Calculated properties

1. MoIrCo5Al (Amm2), -1% biaxial strain in the (100) plane: r²SCAN longest Mo bond length in the first coordination shell 2.639 angstrom, strain perpendicular to the (100) plane 0.682 %